Simulation summary

Compound & Symmetry & System & Theory & Remark & Result \\
\hline
CaCo$_{4}$Ge$_{2}$Sn$_{4}$ & I$\bar{4}$2m & - & r²SCAN & - & mean atomic spin moment of cobalt including its induced spin density 0.09 μB \\
MnSc$_{5}$ & C2/m & - & r²SCAN & - & antiferromagnetic transition temperature 504 K; magnetic transition temperature (MFA) 684 K; Curie–Weiss temperature 215 K; magnon bandwidth 203 meV; maximum magnon velocity 60 km/s; slowest magnon speed 33 km/s \\
Au$_{6}$GaPd & I4/mmm & - & OFR2 & - & ΔE$_{f}$ -0.11 eV atom⁻¹ \\
BrH$_{2}$O$_{2}$Tb & P2$_{1}$/m & - & r²SCAN+rVV10 & - & DOS effective mass m$_{d}$* of the conduction band 1.0 m0; effective density of states in the conduction band at room temperature 2.7e+19 cm^-3; energy difference between the first and second conduction bands 0.75 eV; effective mass of a hole (m*$_{h}$) 1.4 m0; m*$_{DOS}$,h 2.3 m0; N$_{v}$ at room temperature 8.6e+19 cm^-3 \\
Ba$_{3}$O$_{8}$Ta$_{2}$ & R$\bar{3}$m & - & HSE06 & - & magnetic moment 0.00 μB/atom \\
CdTi$_{3}$ & P6$_{3}$/mmc & - & r²SCAN & - & DOS near E$_{F}$ (about ±0.2 eV) 1.501 states/eV per atom \\
C$_{8}$H$_{12}$Br$_{2}$Se & C2/c & - & r²SCAN+rVV10 & - & ΔE$_{f}$ -0.10 eV atom⁻¹ \\
AgAs$_{2}$MnO$_{7}$ & C2 & - & r²SCAN+U and HSE06 & - & highest longitudinal-optic (LO) polar mode frequency 933 cm-1 \\
Cr$_{0.75}$Mn$_{0.25}$B$_{4}$ & Pnnm & configurationally random alloy & r²SCAN & - & volume per atom 7.3 Å³ per atom \\
NiMn2O4 & Imma & - & r²SCAN+U & - & DOS effective mass m$_{d}$* of the conduction band 1.5 m0; effective density of states in the conduction band at room temperature 4.6e+19 cm^-3; energy distance to the next-lowest conduction band with the same spin orientation 0.00 eV; absolute energy difference between the majority- and minority-spin conduction band edges 1.31 eV; effective mass of a hole (m*$_{h}$) 3.4 m0; m*$_{DOS}$,h 2.9 m0 \\
Ca$_{2}$Rh$_{5}$Si$_{4}$ & Fmmm & - & r²SCAN & - & Ca 3d partial density of states at the Fermi level per eV per Ca atom 0.29; Rh 4d partial density of states at the Fermi level per eV per Rh atom 0.42; Si 3p partial density of states at the Fermi level per eV per Si atom 0.34 \\
Fe$_{2}$LaO & Imma & - & PBEsol+DMFT & - & maximum dynamically screened moment of a d shell in the paramagnetic state 1.353 μB; largest instantaneous d-electron local moment 2.082 μB; quasiparticle mass enhancement 2.924 \\
AgO$_{5}$PSn & C2/c & temperature: 300 K & r²SCAN & - & median mean free path of heat carriers 6.2 nm; median velocity of the phonons responsible for heat conduction 2.2 km/s; median lifetime of heat-carrying phonons 2.8 ps \\
low quartz (O$_{2}$Si) & - & aluminum atom occupying a silicon lattice site paired with an oxygen monovacancy & PBE0 & - & transition level ε(+1/-1) measured from the VBM 4.28 eV \\
BaAl2ZrO6 & P4/mmm & - & rigid-ion Morse (force field) & - & elastic stiffness constant C$_{11}$ 230.0 GPa; elastic stiffness constant C$_{12}$ 232.1 GPa; elastic stiffness constant C$_{13}$ 137.8 GPa; elastic stiffness constant C$_{33}$ 315.4 GPa; elastic stiffness constant C$_{44}$ 106.5 GPa \\
HNaO$_{4}$Se & P2$_{1}$/c & temperature: 300 K & r²SCAN & - & wavenumber below which vibrational modes carry 50% of the heat current 41 cm-1; wavenumber below which vibrational modes carry 90% of the heat current 113 cm-1 \\
PdPt$_{4}$ & C2/m & - & PBEsol & - & volume per atom 14.9 Å³ per atom \\
AlSeSi & R$\bar{3}$m & - & HSE06 & - & calculated band gap 1.68 eV \\
amorphous SiO$_{2}$/HfO$_{2}$ gate stack with 75% Sr–25% Sc oxide dipole layer & - & - & r²SCAN & a learned potential made the glass & threshold voltage shift -0.955 V; added thickness 2.40 angstrom; ΔE per cation vs. crystalline oxide -0.837 eV \\
Ra2LaPO6 & Fm-3m & - & PBEsol & - & lowest ω$_{opt}$(Γ) (< 0 if imaginary) 95.91 cm-1; ε$_{∞}$ (isotropic average) 4.704; directionally averaged long-wavelength refractive index 2.169; Δn (n$_{e}$ − n$_{o}$) 0.000 \\
SSeTi & P2$_{1}$/m & - & r²SCAN+rVV10 & - & V$_{zz}$ at the S nucleus 1.08 ×10²¹ V/m²; S-site field-gradient asymmetry parameter 0.95; magnitude of the S quadrupole coupling constant 1.82 MHz; max. NQR freq. (S) 1.04 MHz \\
C$_{2}$Zr$_{3}$ & P$\bar{3}$m1 & (11$\bar{2}$0) biaxial strain, ε = +1.5% & r²SCAN & - & lowest ω$_{opt}$(Γ) (< 0 if imaginary) 114.2 cm-1 \\
Al$_{2}$IrRh & Fm$\bar{3}$m & - & r²SCAN & - & volume per atom 13.3 Å³ per atom \\
Cl$_{3}$FrH$_{2}$ & C2/c & - & r²SCAN+rVV10 shifted to the HSE06 gap & - & energy at which direct absorption first reaches 1 per micrometre 6.88 eV; calculated absorption onset energy minus bandgap 0.31 eV; energy at which direct absorption first reaches 10 per micrometre 7.56 eV; direct absorption coefficient at 589 nm 0.00 per μm; ideal solar cell efficiency for a 0.5 μm thick absorber with direct absorption only 0.0 % \\